First-principles data

[r²SCAN] SnNb3Se6 (space group P6322, #182): mean imaginary part of the interband dielectric function from 800 to 2500 nm = 2.1
[r2SCAN+SOC] reidite (ZrSiO4), p-type conduction: 900 K Seebeck coefficient when doped to 1e+18 carriers per cubic centimeter = 850 uV/K, 900 K Seebeck coefficient when doped to 1e+19 carriers per cubic centimeter = 652 uV/K, 900 K Seebeck coefficient when doped to 1e+20 carriers per cubic centimeter = 454 uV/K, 900 K Seebeck coefficient when doped to 1e+21 carriers per cubic centimeter = 259 uV/K
[PBEsol] Ag2B2SeTe3 (space group C2), -1.5% biaxial strain in the (001) plane (remark: doubtful): relative permittivity εr (electronic contribution, averaged over directions) = 11.71, n_avg (long-wavelength limit, mean over directions) = 3.421
[r²SCAN] Mg2Pd (space group I4/mcm): shortest Mg–Pd distance = 2.72 Å
[PET-OMat-S (machine-learned potential)] CoRh6Au (space group P4/mmm, #123) (remark: not the ground state): bulk modulus B0 = 202 GPa
[vdW-DF-cx+U] CuMoO4-III, +2% biaxial strain in the (001) plane: computed band gap = 1.36 eV
[r²SCAN] Ba2IrPt3Sb4 (space group P-4m2, #115), 193Ir Mössbauer spectroscopy: Ir IS vs. Ir metal = -0.87 mm/s
[r2SCAN shifted to the HSE06 gap] Na3Ag2SbO6 (space group C2/m, #12): n(0) = 2.37, electronic part of the relative permittivity (εel) = 5.61, static electronic birefringence = 1.026, 589 nm birefringence = 5.723, optical absorption edge at 1 μm⁻¹ (direct transitions only) = 2.08 eV
[r²SCAN] AgMgRhCl6 (space group P-31c, #163): zz component of the Rh electric-field-gradient tensor in its principal axis system = -0.147 ×10²¹ V/m², η of the EFG at Rh = 0.00, zz component of the Cl electric-field-gradient tensor in its principal axis system = 17.6 ×10²¹ V/m², η of the EFG at Cl = 0.70, absolute value of the nuclear quadrupole coupling constant of chlorine = 34.7 MHz, highest ν_NQR(Cl) = 18.7 MHz
[r2SCAN+rVV10 shifted to the HSE06 gap] C7H3OClF2 (space group P-1, #2): refractive index at 589 nm nearly normal to the ac plane = 1.49, refractive index at 589 nm in a direction 19° from the a axis = 1.97, 589 nm refractive index for polarization 32° off the c-axis = 2.00
[r2SCAN+rVV10 with HSE06 band edges] Pca21 Bi2MoO6(100) on F-43m ZnS(100): VBO (Bi2MoO6 − ZnS) = -1.21 eV, CBO (Bi2MoO6 − ZnS) = -1.57 eV
[r²SCAN] Y2FeZn (space group P4/mmm): L* = 69, color coordinate a* = 2, color parameter b* = -3, chroma in the CIE L*a*b* colour space = 4
[r²SCAN] Sr3GeN3(01-12) (space group R-3, #148), top layer Sr, then N: vacuum work function = 2.39 eV
[r²SCAN] ordered SrMg1.5Zn0.5P2(010) (space group Pm, #6): specific surface energy = 0.82 J/m2
[r2SCAN+rVV10] monolayer GaS on RuO2(110): energy per unit area to separate the interface into unrelaxed slabs = 0.345 J/m2, monolayer–substrate separation = 2.425 Å, WF of the contact = 5.482 eV, change in vacuum level upon adsorption of the 2D material = -0.079 eV
[r2SCAN+rVV10] non-crystalline Ta0.84Si0.16O2.42 (remark: a learned potential made the glass): electronic dielectric constant = 3.75, ε(0) = 14.9
[r²SCAN] SrPdVO5 (space group P-1, #2), at 300 K: phonon frequency at 50% of cumulative κ_lat (grain size 100 nm) = 68 1/cm, phonon frequency at 90% of cumulative κ_lat (grain size 100 nm) = 297 1/cm
[r²SCAN] MgCd2S2Se(100) (space group Imm2, #44), 4.1 Å film: conduction band minimum below the vacuum level = 3.51 eV
[rev-vdW-DF2] Te2Se (space group R3m, #160), -1.2% biaxial strain in the (0001) plane: energy relative to the unstrained structure = 2.015 meV per atom, average in-plane stress (tensile positive) = -0.868 GPa
[r²SCAN] Cr2Ni9Rh (space group P4/mmm, #123): L* = 83, color coordinate a* = 1, color parameter b* = -1, chroma in the CIE L*a*b* colour space = 2
[r²SCAN] NbV7O20(001) (space group P1, #1): specific surface energy = 0.17 J/m2
[r2SCAN+U] Li4NiFeO6 (space group C2): me* at 2° from [101] = 1.6 mₑ, electron effective mass along b = 4.6 mₑ, me* at 3° from [10−1] = 5.7 mₑ
[r²SCAN] LaIrPdSn2 (space group P21/m): second-order elastic constant C46 = -11.8 GPa
[r²SCAN] SrRhIrP2 (space group I-4m2, #119): zz component of the Sr electric-field-gradient tensor in its principal axis system = -1.99 ×10²¹ V/m², η of the EFG at Sr = 0.00, absolute value of the nuclear quadrupole coupling constant of strontium = 14.7 MHz, highest ν_NQR(Sr) = 2.44 MHz, zz component of the P electric-field-gradient tensor in its principal axis system = -2.89 ×10²¹ V/m², η of the EFG at P = 0.11